DFT results

Cu1 Hf1 K1 Se3 [Cmcm] | HSE06 hybrid DFT | unit cell volume: 584.9 Å³ | number of atoms in the cell: 24
C1 Si2 Sn5 [Cmm2] | HSE06 hybrid DFT | unit cell volume (16 atoms): 404.6 Å³
Br1 I1 Te1 [P2<sub>1</sub>/m] | r2SCAN+D4 | unit cell volume: 212.6 Å³ | number of formula units Z: 2 | volume per atom: 35.43 Å³
In2 S6 Zn3 [P3m1] | r2SCAN+D3(BJ) | unit cell volume: 233.4 Å³ | number of atoms in the cell: 11 | volume per atom: 21.22 Å³
Ga3 Ti1 Zr2 [P4/mmm] | r2SCAN meta-GGA | unit cell volume (Z = 1): 107.0 Å³ | volume per atom: 17.83 Å³
Ir1 Ni5 Zn6 [Cmmm] | r2SCAN meta-GGA | unit cell volume (24 atoms): 286.6 Å³
Sc4AlN5 [P63/mmc] | r2SCAN meta-GGA | unit cell volume: 216.4 Å³ | number of formula units Z: 2
Fe5 La1 [P6/mmm] | DFT (PBEsol) | unit cell volume (Z = 1): 85.70 Å³
In1 Pd2 Zr1 [P6<sub>3</sub>/mmc] | HSE06 hybrid DFT | unit cell volume (8 atoms): 148.2 Å³
Cd5 Se7 Zn2 [R3m] | r2SCAN meta-GGA | unit cell volume (hexagonal axes, Z = 3): 1138 Å³
N3 V1 W2 [P-6m2] | RPBE | unit cell volume: 60.01 Å³ | number of atoms in the cell: 6
half-Heusler DyNiSb | DFT (PBEsol) | unit cell volume (Z = 4): 244.9 Å³
Al3 Ga2 In1 Sb6 [Pm] | PET-OMat-S+D3(BJ) (machine-learned potential) | unit cell volume (12 atoms): 359.1 Å³
Cs2 F4 O2 Os1 [C2/m] | DFT (PBEsol) | unit cell volume (18 atoms): 334.4 Å³ | volume per atom: 18.58 Å³
Cu1 O4 Sn3 [P4mm] | r2SCAN+rVV10 | unit cell volume: 130.1 Å³ | number of formula units Z: 1 | volume per atom: 16.26 Å³
Br5 Hg1 In4 [P4/m] | r2SCAN+rVV10 | unit cell volume (10 atoms): 290.8 Å³
Cs4 I5 In1 [P4] | r2SCAN+rVV10 | unit cell volume: 453.2 Å³ | number of formula units Z: 1
Co1 Os1 V1 [P6<sub>3</sub>/mmc] | r2SCAN meta-GGA | unit cell volume: 73.86 Å³ | number of formula units Z: 2 | volume per atom: 12.31 Å³
CaIr2In7 [I4/mmm] | HSE12s | unit cell volume (20 atoms): 455.6 Å³ | volume per atom: 22.78 Å³
Al1 Mg2 N2 [P-3m1] | r2SCAN+rVV10 | unit cell volume: 60.25 Å³ | number of atoms in the cell: 5
As1 Au3 H3 La3 P2 [R3] | PET-MAD-S 1.6 (machine-learned potential) | unit cell volume (hexagonal axes): 651.0 Å³ | number of formula units Z: 3 | volume per atom: 18.08 Å³
Pb1 Sn1 Te4 [P-3m1] | r2SCAN+rVV10 | unit cell volume (12 atoms): 393.7 Å³ | volume per atom: 32.81 Å³
ScSiO [R-3m] | DFT-LDA | unit cell volume (hexagonal axes, Z = 6): 251.3 Å³ | volume per atom: 13.96 Å³
LuTaPtZn [P4mm] | r2SCAN meta-GGA | unit cell volume: 72.81 Å³ | number of atoms in the cell: 4
La4 Ni3 O8 [I4/mmm] | DFT (PBEsol) | unit cell volume: 395.6 Å³ | number of formula units Z: 2 | volume per atom: 13.19 Å³
ordered Sn<sub>0.6</sub>Ge<sub>0.4</sub> [Imma] | HSE06 hybrid DFT | unit cell volume (20 atoms): 601.7 Å³ | volume per atom: 30.09 Å³
Cs3 F6 Mo1 [Fm-3m] | r2SCAN+U | unit cell volume: 908.8 Å³ | number of atoms in the cell: 40
ordered Zr<sub>0.5</sub>Ti<sub>0.5</sub>N [C2] | SevenNet-0 (machine-learned potential) | unit cell volume: 353.5 Å³ | number of atoms in the cell: 32 | volume per atom: 11.05 Å³
Fe1 Mn1 Mo2 [F-43m] | HSE06 hybrid DFT (remark: doubtful) | unit cell volume (16 atoms): 240.6 Å³ | volume per atom: 15.04 Å³
Al4 Co2 Cu1 Ru1 [R-3m] | r2SCAN-L | unit cell volume (hexagonal axes, Z = 3): 295.0 Å³
fcc Ni | DFT-LDA | unit cell volume: 40.14 Å³ | number of atoms in the cell: 4
B1 Pt4 Sr1 [P6/mmm] | r2SCAN meta-GGA | unit cell volume (Z = 2): 200.5 Å³